DFT results

crystal; space group; functional; remark; result
CrCo3; Pm-3m; GGA-PBEsol; -; volume of the conventional unit cell (4 atoms) 40.37 Å³
rhombohedral Ti3Li4Na2Cl18; R-3; r2SCAN+rVV10; -; "volume of the conventional unit cell (hexagonal axes, 81 atoms) 1791 Å³; volume per atom 22.11 Å³"
tetragonal BiSrBa; I4/mmm; r²SCAN; -; volume of the conventional unit cell (Z = 4) 514.8 Å³
triclinic ZnLiAsO3; P-1; r²SCAN; -; volume of the conventional unit cell (12 atoms) 158.4 Å³
rhombohedral GaCuO2; R3m; revPBE+U; -; "volume of the conventional unit cell (hexagonal axes) 156.4 Å³; number of formula units Z 3"
trigonal V3TiSi2C6; P3m1; BEEF-vdW; -; volume of the conventional unit cell (Z = 1) 138.1 Å³
Na2Sn3O7; P-1; r²SCAN; -; "volume of the conventional unit cell 338.6 Å³; number of atoms in the cell 24"
WMoN2; Imm2; GGA-PBE; -; "volume of the conventional unit cell 82.33 Å³; number of formula units Z 2"
tetragonal Al4GaAs5; I-4m2; r²SCAN; -; "volume of the conventional unit cell 457.2 Å³; number of atoms in the cell 20"
monoclinic Al2Sr3As4; C2/c; r2SCAN+rVV10; -; "volume of the conventional unit cell 959.4 Å³; number of atoms in the cell 36; volume per atom 26.65 Å³"
rhombohedral Li6TeO6; R-3; GGA-PBE; -; "volume of the conventional unit cell (hexagonal axes) 411.8 Å³; number of formula units Z 3"
La2Rh3Si5; Ibam; r²SCAN; -; volume of the conventional unit cell (Z = 4) 700.0 Å³
cubic CrGe4; Im-3m; AM05; -; volume of the conventional unit cell (Z = 2) 177.1 Å³
Li2PbPuS4; P2/m; r²SCAN; -; volume of the conventional unit cell (Z = 1) 174.6 Å³
Li2MnTi2S6; C2/m; r²SCAN; -; "volume of the conventional unit cell 393.6 Å³; number of formula units Z 2; volume per atom 17.89 Å³"
orthorhombic Cd7S3Te4; Imm2; MACE-MPA-0 (machine-learned potential); -; "volume of the conventional unit cell 893.1 Å³; number of formula units Z 2"
tetragonal Sc8As3PSb4; I4/mmm; r2SCAN+SOC; -; "volume of the conventional unit cell 730.7 Å³; number of atoms in the cell 32; volume per atom 22.84 Å³"
orthorhombic Hf3GeO8; Pmm2; PET-MAD-S 1.6 (machine-learned potential); -; volume of the conventional unit cell (12 atoms) 131.8 Å³
rhombohedral AlAu6Ag12; R-3; r²SCAN; -; volume of the conventional unit cell (hexagonal axes, Z = 3) 1014 Å³
orthorhombic CsH2PO4; Fdd2; MACE-MPA-0 (machine-learned potential); -; "volume of the conventional unit cell 1003 Å³; number of formula units Z 8; volume per atom 15.66 Å³"
HgF2; Pnma; GGA-PBE; -; "volume of the conventional unit cell 177.8 Å³; number of formula units Z 4; volume per atom 14.82 Å³"
tetragonal PbCsBr3; I4/mcm; HSE; -; volume of the conventional unit cell (20 atoms) 825.4 Å³
orthorhombic In11Ni6Gd5; Cmmm; PBE+U; -; "volume of the conventional unit cell 928.8 Å³; number of atoms in the cell 44; volume per atom 21.11 Å³"
rhombohedral Ga4CdSb4S; R3m; GGA-PBEsol; -; "volume of the conventional unit cell (hexagonal axes) 835.4 Å³; number of formula units Z 3; volume per atom 27.85 Å³"
cubic PdRb2F6; Fm-3m; HSE; -; volume of the conventional unit cell (36 atoms) 664.9 Å³
tetragonal Mo2N; -; r²SCAN; -; volume of the conventional unit cell (Z = 4) 143.5 Å³
hexagonal FeGe; -; GGA-PBEsol; -; "volume of the conventional unit cell 82.92 Å³; number of formula units Z 3; volume per atom 13.82 Å³"
trigonal Zn2MgO3; P3m1; rigid-ion Morse (force field); -; "volume of the conventional unit cell (Z = 1) 70.82 Å³; volume per atom 11.80 Å³"
orthorhombic BaGe2O5; Pbam; HSE; -; "volume of the conventional unit cell 401.9 Å³; number of formula units Z 4; volume per atom 12.56 Å³"
BaCoO2; Cmcm; MACE-MPA-0 (machine-learned potential); doubtful: it relaxed to a cell whose proportions differ from the given one's by over 8%; "volume of the conventional unit cell 278.0 Å³; number of atoms in the cell 16"
monoclinic Co2SeS3; P21; r²SCAN; -; volume of the conventional unit cell (12 atoms) 177.8 Å³
orthorhombic GeO2; Ima2; MACE-MPA-0+D3(BJ) (machine-learned potential); -; volume of the conventional unit cell (24 atoms) 462.4 Å³